Within PET-OMat-S+D3(BJ) (machine-learned potential), Sb2SeTe2 (R3m, no. 160) is found to have a unit cell volume (hexagonal axes, Z = 3) of 448.1 Å³. Within r2SCAN, TcIr2 (Cmcm, no. 63) is found to have a unit cell volume (Z = 4) of 169.3 Å³. Within HSE06, Zr6AlGa2N3 (C2/m, no. 12) is found to have a unit cell volume of 385.2 Å³ and a number of atoms in the cell of 24. Fr2LiScBr2Cl4 (I4/mmm, no. 139) was studied in AM05, where its unit cell volume (Z = 2) equals 597.4 Å³. Within PBEsol, W2Cu3Pt9Ni2 (Fmm2, no. 42) is found to have a unit cell volume (Z = 4) of 888.4 Å³ and a volume per atom of 13.88 Å³. Co4Ni4Ir (I4/mmm, no. 139) was studied in r2SCAN, where its unit cell volume (18 atoms) equals 199.8 Å³ and its volume per atom equals 11.10 Å³. Within PBEsol, SrI2-type europous iodide is found to have a unit cell volume of 918.4 Å³ and a number of formula units Z of 8. IrSnTe4 (P-1, no. 2) was studied in PBEsol, where its unit cell volume equals 162.9 Å³, its number of atoms in the cell equals 6 and its volume per atom equals 27.15 Å³. ZnMgSe2 (Pmc2_1, no. 26) was studied in PET-OMAD-S (machine-learned potential), where its unit cell volume equals 194.1 Å³ and its number of atoms in the cell equals 8. Within LDA, YScBN3 (I4mm) is found to have a unit cell volume (Z = 2) of 135.8 Å³. Within r²SCAN+rVV10, Rb3CrNp2S6 (C2/m, no. 12) is found to have a unit cell volume of 631.0 Å³ and a number of atoms in the cell of 24. TlAg (Pm-3m, no. 221) was studied in PBE, where its unit cell volume equals 47.71 Å³, its number of atoms in the cell equals 2 and its volume per atom equals 23.85 Å³. K4FeNi3F12 (Cmmm, no. 65) was studied in PBE+U, where its unit cell volume (Z = 2) equals 550.4 Å³. GaB2N3 (R32, no. 155) was studied in rVV10, where its unit cell volume (hexagonal axes, 36 atoms) equals 401.3 Å³. Within r²SCAN+rVV10, K2TlSb (Fm-3m, no. 225) is found to have a unit cell volume (Z = 4) of 547.2 Å³. Within BEEF-vdW, SrPbC4N4S4 (C2, no. 5) is found to have a unit cell volume (Z = 2) of 572.9 Å³. TiAl4 (I4/m, no. 87) was studied in MACE-MPA-0 (machine-learned potential), where its unit cell volume (Z = 2) equals 158.7 Å³. SrCaZnTe3 (Cmcm, no. 63) was studied in r2SCAN, where its unit cell volume equals 771.7 Å³ and its number of atoms in the cell equals 24. Within MACE-MPA-0 (machine-learned potential), Y2Fe3CoGe4 (C222, no. 21) is found to have a unit cell volume of 318.3 Å³ and a number of atoms in the cell of 20. La2Ag4MgTl (P4/mmm, no. 123) was studied in PET-MAD-S 1.6 (machine-learned potential), where its unit cell volume (8 atoms) equals 190.2 Å³. Zn3O (C2, no. 5) was studied in r2SCAN, where its unit cell volume (Z = 40) equals 2118 Å³ and its volume per atom equals 13.24 Å³. Within PBEsol, tungsten mononitride (P6_3mc, no. 186) is found to have a unit cell volume of 46.18 Å³ and a number of formula units Z of 2. Within TPSS, Hf4ZnGaC2 (P-6m2, no. 187) is found to have a unit cell volume (Z = 1) of 129.6 Å³. Ca2GeSe3 (P-3m1, no. 164) was studied in HSE06, where its unit cell volume (6 atoms) equals 150.7 Å³ and its volume per atom equals 25.11 Å³.